According to r2SCAN meta-GGA, Sc4Ir5In (P4/mmm) has a field gradient Vzz (In) of -3.71 ×10²¹ V/m², a field gradient's asymmetry (In) of 0.00, a quadrupole coupling size (In) of 69.3 MHz and a highest NQR line (In) of 11.5 MHz.
At the r2SCAN+U+rVV10 level, monoclinic MnAg3Br7 (Cm, No. 8) shows a field gradient Vzz (Mn) of 0.31 ×10²¹ V/m², a field gradient's asymmetry (Mn) of 0.20, a quadrupole coupling size (Mn) of 2.44 MHz and a highest NQR line (Mn) of 0.728 MHz.